Sr2AlNbO6 (strontium aluminum niobate) in P4/mmm, tetragonal, P4/mmm ordering, 33% unlike pairs
functional: RPA@r²SCAN
configurational energy (Fm-3m ordering taken as zero): 62.59 meV atom⁻¹